First-principles data

## cesium lithium molybdenum sulfide CsLiMoS4 (F-43m, No. 216)
PET-MAD-S 1.6 (machine-learned potential) results
unit cell volume (Z = 4): 1129 Å³

## platinum tin oxide Pt2SnO6 (P-31m, No. 162)
r²SCAN results
unit cell volume (Z = 1): 100.7 Å³
volume per atom: 11.19 Å³

## Co6Ge2B (Amm2, No. 38)
r²SCAN results
unit cell volume (Z = 2): 192.4 Å³

## Au-Ag compound AuAg (Fd-3m, No. 227)
PET-OMat-S (machine-learned potential) results
unit cell volume: 570.6 Å³
number of formula units Z: 16

## Ga2AlAs3 (P3m1)
LDA results
unit cell volume (6 atoms): 134.1 Å³

## α-Na2Si2O5
r²SCAN results
unit cell volume: 482.4 Å³
number of formula units Z: 4

## MnC6S (Amm2, No. 38)
r²SCAN+rVV10 results
unit cell volume (32 atoms): 428.5 Å³

## Ti2MoC2Si (P6_3mc, No. 186)
GGA-PBE results
unit cell volume: 143.2 Å³
number of atoms in the cell: 12

## bismuth nickel oxide Bi2Ni4O9 (P2_1, No. 4)
PBE+U results
unit cell volume (Z = 2): 387.0 Å³

## CGeSi10 (Cm, No. 8)
PET-OMat-S (machine-learned potential) results
unit cell volume: 450.4 Å³
number of atoms in the cell: 24

## V4W3Mo (Pmmm)
r²SCAN results
unit cell volume: 115.0 Å³
number of atoms in the cell: 8

## ordered Sn0.25Si0.75O2 (C2, No. 5)
GGA-PBEsol results
unit cell volume: 392.5 Å³
number of atoms in the cell: 24